Crystal & Space group & Theory & Mean interatomic distance between rubidium and its 4 nearest neighbouring atoms [angstrom] & Mean interatomic distance between potassium and its 4 nearest neighbouring atoms [angstrom] \\
\hline
KRbTiF4Cl2 & Cm & hybrid DFT (HSE06) & 2.944 & 2.821 \\